Crystal & Space group & System & Method & Remark & Result \\
\hline
WNbCa$_{2}$N$_{5}$ & Cmc2$_{1}$, orthorhombic & - & r²SCAN & - & average volume per atom 13.6 Å^3/atom \\
Nb2Si & I4/mcm & - & r²SCAN & - & C$_{11}$ 317 GPa; C$_{12}$ 137 GPa; C$_{13}$ 147 GPa; C$_{33}$ 303 GPa; C$_{44}$ 128 GPa; C$_{66}$ 124 GPa \\
HfTi2C3 & Immm & - & r²SCAN & - & Im ε$_{inter}$ at ħω = 0.5 eV 32; Im ε$_{inter}$ at ħω = 0.75 eV 32; Im ε$_{inter}$ at ħω = 1 eV 26; Im ε$_{inter}$ at ħω = 1.25 eV 21; Im ε$_{inter}$ at ħω = 1.5 eV 18; Im ε$_{inter}$ at ħω = 2 eV 16 \\
Bi2Se5 & Fdd2 & - & GGA-PBEsol & - & heat of formation -0.12 eV atom⁻¹ \\
AlGa$_{2}$PSb$_{2}$ & Imm2, orthorhombic & - & AM05 & doubtful: it includes the strain energy of another functional's geometry & heat of formation -0.20 eV atom⁻¹ \\
PdCo$_{3}$Hf$_{8}$ & C222, orthorhombic & - & r²SCAN & - & plasma frequency 2.01 eV; RMS Fermi velocity 2.22 ×10⁵ m/s; interconnect figure of merit ρλ 29.6 ×10⁻¹⁶ Ω m²; lowest plasma frequency ω$_{p}$ 1.85 eV; largest principal value of ω$_{p}$ 2.11 eV; ρ × λ (best axis) 27.1 ×10⁻¹⁶ Ω m² \\
ZnBe2S3 & Fdd2 & - & r²SCAN & signs depend on the cell's orientation & SHG coefficient d$_{32}$ 4.73 pm/V; SHG coefficient d$_{31}$ -4.72 pm/V; SHG coefficient d$_{33}$ 0.02 pm/V \\
In$_{3}$Eu$_{8}$ & P$\bar{1}$, triclinic & - & r²SCAN & - & net magnetic moment μ 5.18 Bohr magnetons per atom \\
IrRh$_{2}$O$_{6}$ & P4$_{2}$/mnm, tetragonal & - & r²SCAN & - & C$_{11}$ 317 GPa; C$_{12}$ 256 GPa; C$_{13}$ 195 GPa; C$_{33}$ 589 GPa; C$_{44}$ 119 GPa; C$_{66}$ 214 GPa \\
wadsleyite (magnesium orthosilicate) & Imma, orthorhombic & Ga$_{Si}$ center & r2SCAN, against HSE06's band edges & - & acceptor energy level E$_{A}$ measured from the top of the valence band 1.71 eV; ionisation energy of the defect's deepest level with respect to the closer band edge 1.71 eV \\
YGdI$_{6}$ & C2, monoclinic & - & r2SCAN+rVV10 & - & computed smallest direct band-gap energy E$_{g}$,dir 2.57 eV; computed fundamental gap including spin–orbit effects 2.04 eV \\
copper germanium sulfide (Cu$_{2}$GeS$_{3}$) & Imm2, orthorhombic & Ge$_{Cu}$ center, at the chemical potential limit most favorable to the defect & r2SCAN with HSE06 band edges & further charges may be stable & formation energy at the VBM for charge state +1 1.27 eV \\
Zn$_{11}$IrZr & C2/m, monoclinic & - & r²SCAN & - & reflectance (λ = 450 nm) 50 %; reflectance (λ = 550 nm) 53 %; reflectance (λ = 633 nm) 57 %; reflectance (λ = 650 nm) 57 % \\
MgSrGe$_{2}$O$_{6}$ & C2/c, monoclinic & - & r2SCAN+SOC & - & spin-orbit-induced spin splitting in the valence band 0.00 meV; linear-in-k valence-band spin-splitting parameter 0.00 eV Å; conduction-electron spin splitting 0.00 meV; conduction-band spin-splitting constant α 0.00 eV Å \\
Al$_{4}$InCo & Pmma, orthorhombic & - & r²SCAN & - & C$_{44}$ 32.5 GPa; C$_{55}$ 41.8 GPa; C$_{66}$ 82.9 GPa \\
Y$_{2}$CN$_{2}$O$_{2}$ & P$\bar{3}$m1, trigonal & in the unit cell of Lu$_{2}$CN$_{2}$O$_{2}$ & GGA-PBEsol & without LO-TO splitting & highest-frequency Γ mode without LO–TO splitting 2180 1/cm \\